Simulation summary

formula	space group	theory	result
monoclinic Sc4FeSb	No. 15	r²SCAN	mean atomic volume 22.0 Å3/atom
AuO	C2/c	r²SCAN	G-modulus 24.1 GPa; E-modulus 65.5 GPa; Poisson's ratio 0.36; volumetric mass density 11 g cm⁻³; bulk modulus under hydrostatic loading 54.3 GPa; elastic anisotropy index Aᵁ 5.5
La3P2Te	Immm	r2SCAN+rVV10	mean atomic volume 29.6 Å3/atom
monoclinic Cd2Sn2Sb3As	No. 5	HSE06+SOC	undoped electrical conductivity over relaxation time at 300 K 0.21 ×10¹⁸ per Ω m s; undoped electrical conductivity over relaxation time at 600 K 0.73 ×10¹⁸ per Ω m s; undoped electrical conductivity over relaxation time at 900 K 1.5 ×10¹⁸ per Ω m s